Compound	Symmetry	System	Theory	Remark	Result
CaCdI4	C2/m	sheet, 1 ML	HSEsol	-	calculated band gap 3.41 eV
Mn5B2	C2/c	-	LDA	-	calculated band gap 0.00 eV
C28H16Cd2N4O8	P-1	-	r2SCAN+rVV10	-	energy separation ΔE to the next valence band 0.33 eV
ZnHg2STe2	P3m1	-	PET-MAD-S 1.6 (machine-learned potential)	without LO-TO splitting	highest-frequency Γ mode without LO–TO splitting 260 cm⁻¹
Ti4MoCu3	P4/mmm	uniaxial [100] strain of -2.4%, laterally clamped	PBEsol	-	density of states within about 0.2 eV of the Fermi energy 1.012 states/eV per atom; near-EF spin polarization -1.33 %; max. atomic spin moment ms 0.542 Bohr magnetons; E_strained − E_unstrained 5.789 meV/atom; uniaxial normal stress (compression negative) -5.076 GPa
LiWF5	C2/c	-	r2SCAN+U shifted to the HSE06 gap	-	refractive index for 589 nm light polarised parallel to the c-axis 1.53; b-axis refractive index at 589 nm 1.55; refractive index at 589 nm normal to the bc plane 1.56
Zr8Co3Cu	C222	biaxially strained by -1% in the (010) plane	r2SCAN	-	lattice parameter a 5.347 Å; lattice parameter b 9.225 Å; length of lattice vector c 8.900 Å; D_calc 7.339 g/cc; average nearest-neighbor distance 2.689 Å; distance from zirconium to the closest atom in its first coordination shell 2.641 Å
Sc5RuRh4	P4/mmm	-	r2SCAN	-	imaginary part of the dielectric constant due to interband transitions at 0.5 eV 100; imaginary part of the dielectric constant due to interband transitions at 0.75 eV 62; imaginary part of the dielectric constant due to interband transitions at 1 eV 41; imaginary part of the dielectric constant due to interband transitions at 1.25 eV 26; imaginary part of the dielectric constant due to interband transitions at 1.5 eV 18; imaginary part of the dielectric constant due to interband transitions at 2 eV 9.8
CaLa2Pd4Al3	P-4m2	-	r2SCAN	-	g(EF) 0.73 per eV per atom
WPd2Pt	P4mm	-	r2SCAN	-	asymmetry parameter η of the W EFG tensor 0.00
MgBe2Se3	Cc	electrons	r2SCAN+SOC	-	thermopower S with 1e+18 carriers/cm³ at 900 K -561 μV/K; thermopower S with 1e+19 carriers/cm³ at 900 K -366 μV/K; thermopower S with 1e+20 carriers/cm³ at 900 K -198 μV/K; thermopower S with 1e+21 carriers/cm³ at 900 K -72 μV/K
Mg18GeSe13S6	R-3	-	r2SCAN+rVV10	-	D_calc 3.87 g/cc; formation energy ΔEcp relative to the most competing phases 30 meV/atom; E_coh per atom 3.83 eV/atom